{"formula": "orthorhombic Mg2ZrIr3", "sg": "Cmmm", "xc": "DFT (PBEsol)", "unit-cell volume [Å³]": 373.1, "number of formula units Z": 4}
{"formula": "tetragonal Cu2MoSe4", "sg": "P-42c", "xc": "r2SCAN+rVV10", "volume of the unit cell [Å³]": 331.7, "number of formula units Z": 2}
{"formula": "SnGe7", "sg": "Pmm2", "xc": "DFT (PBE)", "unit-cell volume [Å³]": 203.1, "number of formula units Z": 1}
{"formula": "hexagonal LaNiAl", "sg": "P-62m", "xc": "r2SCAN meta-GGA", "unit cell volume [Å³]": 180.2, "number of atoms in the cell": 9, "volume per atom [Å³]": 20.03}